Calculated properties

Cs2LiNbSe4 (space group Fddd, No. 70) | r2SCAN+rVV10 | volume of the conventional unit cell: 2210 Å³ | number of formula units Z: 8
TiZr4 (space group I4/m, No. 87) | r2SCAN+SOC | volume of the conventional unit cell: 220.9 Å³ | number of formula units Z: 2
CsBrF2 (space group C2/m) | PET-MAD-S 1.6 (machine-learned potential) | volume of the conventional unit cell (8 atoms): 245.2 Å³
Sr2LaTaSe6 (space group R-3, No. 148) | GAM | volume of the conventional unit cell (hexagonal axes, 30 atoms): 944.4 Å³ | volume per atom: 31.48 Å³
Sn3GeS4 (space group R3) | HSEsol | volume of the conventional unit cell (hexagonal axes): 4391 Å³ | number of formula units Z: 24
D022 VNi3 (space group I4/mmm, No. 139) | HSEsol | volume of the conventional unit cell (Z = 2): 83.65 Å³
Mg2HgS3 (space group Cmc21, No. 36) | r2SCAN meta-GGA | volume of the conventional unit cell (24 atoms): 567.1 Å³
Ge3N4 (space group Imma, No. 74) | r2SCAN meta-GGA | volume of the conventional unit cell: 557.8 Å³ | number of atoms in the cell: 56
Nb4Mn4Ni4Al3Ga (space group P-43m, No. 215) | r2SCAN meta-GGA | volume of the conventional unit cell: 210.6 Å³ | number of formula units Z: 1
Al2BN3 (space group P3m1) | PET-OMat-S (machine-learned potential) | volume of the conventional unit cell (12 atoms): 109.8 Å³ | volume per atom: 9.146 Å³
AgMgCrF6 (space group P-31c, No. 163) | r2SCAN+U | volume of the conventional unit cell (Z = 2): 242.6 Å³ | volume per atom: 13.48 Å³
zinc-blende GaP (space group F-43m) | DFT-LDA | volume of the conventional unit cell: 160.6 Å³ | number of atoms in the cell: 8 | volume per atom: 20.07 Å³
VMo3 (space group P4/mmm, No. 123) | r2SCAN meta-GGA | volume of the conventional unit cell (4 atoms): 59.92 Å³
LiAu (space group Fd-3m, No. 227) | DFT (PBE) | volume of the conventional unit cell: 264.3 Å³ | number of atoms in the cell: 16
Ga2AlP2As (space group P3m1, No. 156) | AM05 | volume of the conventional unit cell: 128.6 Å³ | number of formula units Z: 1
NpMn2Si2 (space group I4/mmm, No. 139) | r2SCAN meta-GGA (remark: doubtful) | volume of the conventional unit cell (Z = 2): 162.3 Å³
Fe2PtGe (space group P4/mmm, No. 123) | r2SCAN meta-GGA | volume of the conventional unit cell (4 atoms): 54.40 Å³
KCrCl3 (space group C2/c, No. 15) | r2SCAN+U+rVV10 | volume of the conventional unit cell (20 atoms): 501.2 Å³
Ca2PbGeTe4 (space group Cm, No. 8) | r2SCAN+rVV10 | volume of the conventional unit cell (Z = 2): 515.7 Å³
W3Mo3Co7 (space group R3m, No. 160) | PET-OMat-S (machine-learned potential) | volume of the conventional unit cell (hexagonal axes, Z = 3): 496.7 Å³
HfNb2N3 (space group Immm, No. 71) | SevenNet-0 (machine-learned potential) | volume of the conventional unit cell (Z = 2): 136.5 Å³ | volume per atom: 11.37 Å³
Nb2V4Au3C3 (space group C2/c, No. 15) | r2SCAN meta-GGA | volume of the conventional unit cell: 635.0 Å³ | number of formula units Z: 4
Cs4Te3SeS2 (space group Pm, No. 6) | r2SCAN+rVV10 | volume of the conventional unit cell: 375.7 Å³ | number of formula units Z: 1
In5ScN6 (space group P31m, No. 157) | HSE06 hybrid DFT | volume of the conventional unit cell (Z = 1): 183.1 Å³
AgBiS2 (space group R3m, No. 160) | r2SCAN+D3(BJ) | volume of the conventional unit cell (hexagonal axes, 12 atoms): 312.3 Å³
MoCr22C6 (space group Fm-3m) | r2SCAN meta-GGA | volume of the conventional unit cell (Z = 4): 1231 Å³
LiSn4S8 (space group P-3m1) | r2SCAN meta-GGA | volume of the conventional unit cell: 306.2 Å³ | number of formula units Z: 1
SrCu2O2 (space group I41/amd, No. 141) | DFT (PBEsol) | volume of the conventional unit cell: 285.8 Å³ | number of formula units Z: 4 | volume per atom: 14.29 Å³
IrFe8 (space group I4/mmm) | SevenNet-0 (machine-learned potential) | volume of the conventional unit cell (18 atoms): 219.9 Å³
Ca3W2N6 (space group I4/mmm, No. 139) | r2SCAN meta-GGA | volume of the conventional unit cell: 299.1 Å³ | number of formula units Z: 2
chalcopyrite CdGeAs2 | r2SCAN+rVV10 | volume of the conventional unit cell: 398.7 Å³ | number of formula units Z: 4
LaRhC2 (space group P41, No. 76) | DFT (PBE) | volume of the conventional unit cell: 244.2 Å³ | number of formula units Z: 4 | volume per atom: 15.26 Å³